Computed values

r2SCAN+rVV10 gives orthorhombic Ca3AsN a total moment μ_tot of 0.00 μB per formula unit.
r2SCAN meta-GGA gives Cu2CdSnTe2S2 in C2 a total moment μ_tot of 0.00 μB per formula unit.
r2SCAN meta-GGA gives PtSiS in Pmn2_1 a total moment μ_tot of 0.00 μB per formula unit.
r2SCAN meta-GGA predicts that the cesium vanadium oxide Cs2V4O9 in I-42d has a total moment μ_tot of 0.00 μB per formula unit.
r2SCAN+D4 gives Sc2SBr2 in R-3m a total moment μ_tot of 0.00 μB per formula unit.
DFT (PBEsol) gives the lanthanum silver silicide LaAg2Si2 in I4/mmm a total moment μ_tot of 0.00 μB per formula unit.
vdW-DF-cx gives the strontium tin selenide SrSnSe2 in P2_1/m a total moment μ_tot of 0.00 μB per formula unit.
MS-PBEl gives NaCl-type neptunium mononitride (remark: another spin order may be lower) a total moment μ_tot of 2.8 μB per formula unit.
r2SCAN+rVV10 predicts that Hf2Rh intermetallic in I4/mcm has a total moment μ_tot of 0.00 μB per formula unit.
r2SCAN meta-GGA predicts that Cu2Ni3O5 in R-3m has a total moment μ_tot of 0.00 μB per formula unit.
r2SCAN meta-GGA gives LiPN2 in Pna21 a total moment μ_tot of 0.00 μB per formula unit.
HISS gives the manganese boride Mn3B2 in P4/mbm a total moment μ_tot of 9.20 μB per formula unit.